First-principles data

compound  space group  theory  result
B11 TiAg  -  DFT-r2SCAN  density 7.55 g/cm³; energy above competing phases -11 meV/atom; cohesive energy 3.83 eV/atom; states at Fermi level 0.33 per eV per atom
Tl<sub>2</sub>BeCl<sub>4</sub>  #62  r²SCAN+rVV10  volume 25.5 Å³ per atom